First-principles data

crystal, space group, functional, γ_surf [J/m²]
BaIrSi3(103) surface, "I4mm, tetragonal", r2SCAN, 0.99
Ca8Ti7TcO24(001) surface, "P-1, triclinic", r2SCAN, 1.29